## ordered LaSb0.25As0.75 (space group Pm-3m, cubic)
LDA (VWN) results
remark: doubtful: it includes the strain energy of another functional's geometry
formation energy referenced to the Fm-3m phases of LaSb and LaAs: 37.39 meV/atom